Calculated properties

* Ru2NiSn (space group P4/mmm): MACE-MPA-0 (machine-learned potential) (remark: without LO-TO splitting) top zone-centre optical mode 211 cm^-1
* CaMg4Zn2 (space group P42/mnm): r²SCAN formation energy -0.12 eV per atom
* CrCoIr6 (space group P4/mmm): r2SCAN + SOC spin contribution to the magnetization 0.19 T
* YSc3O8 (space group Cm), under biaxial strain of +0.8% in the (010) plane: r²SCAN lowest q = 0 optical phonon frequency ν_opt (minus sign if imaginary) 149.0 cm^-1, ⟨ε∞⟩ 4.330, static refractive index n(0) averaged over directions 2.081
* Ga2Sc2AlN5 (space group R3m): GW (G0W0@HSE06) theoretical energy gap 1.95 eV
* SrCaAl (space group P4/nmm): AM05 formation energy -0.02 eV per atom
* AgVO2(SeO3) (space group Pbcm): r²SCAN formation energy -1.45 eV per atom
* Fr2VI5 (space group Fmm2): HSE06 theoretical direct gap Eg^dir 2.00 eV, theoretical Eg (with SOC) 1.88 eV
* SnSbF5 (space group Cc): r²SCAN average second-order on-site IFC of Sn atoms 156 N/m, average second-order on-site IFC of Sb atoms 294 N/m, average second-order on-site IFC of F atoms 89 N/m
* La2RuOsP2O2 (space group P-4m2): r²SCAN absolute value of eQV_zz/h at the ruthenium nucleus 72.3 MHz, highest Ru NQR frequency 21.7 MHz, electric field gradient Vzz at P -3.06 ×10²¹ V/m², asymmetry parameter η of the P EFG tensor 0.04
* CaMoO3(001) slab (space group P21/c), terminated by 2 O over Ca: r2SCAN+U γ_surf 1.43 J/m2
* PbMgSe2 (space group R-3m): r2SCAN+rVV10 theoretical direct gap Eg^dir 1.39 eV
* melt-quenched amorphous 37.9Al2O3–62.1HfO2 (mol%): r2SCAN+rVV10 (remark: a learned potential made the glass) Cahill-Pohl lower limit to the thermal conductivity at room temperature 1.1 W/m·K, high-temperature minimum thermal conductivity (Cahill model) 1.3 W/m·K, longitudinal speed of sound 5.66 km/s, vT 3.05 km/s
* lead sulphide (space group P63/m): HSE06 theoretical energy gap 1.97 eV [experiment: PbS (phase not stated): band gap 0.4 eV (195 K)]
* Sr3Co4Sn4 (space group I-43m): r²SCAN absolute local spin moment on Co including SOC 1.67 Bohr magnetons, total spin moment M_spin with spin–orbit coupling (SOC) 3.17 μB per formula unit
* TaV2Fe3 (space group P4/mmm), Va_{Ta}[0] center, 24-atom supercell: AM05 spin polarisation in the vicinity of the Fermi level 12.71 %, net spin magnetisation per cell 3.864 Bohr magnetons, highest spin moment of any atom 0.497 Bohr magnetons
* Nb5S4 (space group I4/m): r²SCAN formation energy -1.02 eV per atom
* Ba3Sc2H2O5 (space group I4/mmm): r²SCAN electron eff. mass (ab plane) 2.1 m₀, electron effective mass along c 18 m₀
* MgCo2P2 (space group I4/mmm): r²SCAN stiffness matrix element C11 270 GPa, stiffness matrix element C12 70.3 GPa, stiffness matrix element C13 103 GPa, stiffness matrix element C33 305 GPa, stiffness matrix element C44 64.2 GPa, stiffness matrix element C66 74.9 GPa
* In5Ga6Sn (space group C2/m): r²SCAN real part of the dielectric function at 633 nm -47, ε2 at 633 nm 23
* wollastonite (CaSiO3) (space group P-1): r²SCAN conduction-band effective mass 0.51 m₀
* BiTa3Nb15Sb10Te31 (space group P3m1): r2SCAN+rVV10 formation energy -0.46 eV per atom
* NaLi2AsF6 (space group R3): r2SCAN + SOC valence-band spin-splitting energy 2 meV, conduction-band spin splitting 6 meV, conduction band spin splitting parameter αc 0.08 eV Å
* MnIr2Ga4 (space group R-3m), (11-20) surface: r²SCAN workfunction 4.75 eV